DFT results

compound, space group, system, method, remark, result
zircon-type thulium vanadate, -, -, DFT-r2SCAN, -, isochoric specific heat capacity (298 K) 0.389 kJ/(kg K)
KGaPu2Cl8, "P2/m, #10", -, r2SCAN+U, -, 3p orbital population per K atom (occupied states) 6.0; DOS-weighted average of E − E_VBM over occupied K 3p states -12.35 eV; 4s orbital population per Ga atom (occupied states) 1.9; DOS-weighted average of E − E_VBM over occupied Ga 4s states -2.58 eV; 4p orbital population per Ga atom (occupied states) 0.7; 6d orbital population per Pu atom (occupied states) 1.7
FeNiRhCu, "F-43m, #216", -, DFT-r2SCAN, -, shear modulus 68.9 GPa; modulus of elasticity in tension 186 GPa; negative ratio of transverse to axial strain 0.35; mass density 9.61 g/cm^3; bulk modulus under hydrostatic loading 205 GPa; universal anisotropy 3.5
CsCl-type RbBr, Pm-3m, holes, HSE06+SOC, -, "S (600 K, doping 1e+18 cm⁻³) 839 μV K⁻¹; S (600 K, doping 1e+19 cm⁻³) 641 μV K⁻¹; S (600 K, doping 1e+20 cm⁻³) 443 μV K⁻¹; S (600 K, doping 1e+21 cm⁻³) 250 μV K⁻¹"
BaMgCu2Si2, "P-3m1, #164", -, DFT-r2SCAN, -, real dielectric function ε1(633 nm) 3.8; imaginary part of the relative permittivity at 633 nm 9.1
"amorphous O-Hf-Si (16.7 at.% Hf and 16.7 at.% Si, balance O)", -, P-on-Hf substitution (P_Hf), DFT-HSE06, this method missed its lab check; a learned potential made the glass, "trap level σ over sites (vertical transition 0 → -1, energies from Ev) 0.70 eV; trap level σ over sites (vertical transition -1 → 0, energies from Ev) 0.29 eV"
CoPSe (cobalt phosphoselenide), "Pbca, #61", -, DFT-r2SCAN, -, Fröhlich polaron constant α of conduction electrons 0.184; polaronic binding energy of a conduction electron 9.0 meV; m*_pol (electron) 1.5 m_e; hole Fröhlich coupling constant 0.113; binding energy of the hole polaron 5.5 meV; polaronic hole mass 0.56 m_e
Zr5Si2Te, "I4/mcm, #140", -, DFT-r2SCAN, "metallic, and in good metals electrons carry most of the heat", B/G 1.54; longitudinal sound velocity 6.08 km s⁻¹; speed of sound (transverse waves) 3.59 km s⁻¹; mean sound velocity vm 3.97 km s⁻¹; ΘD 435 K; κ_min 1.0 W/m·K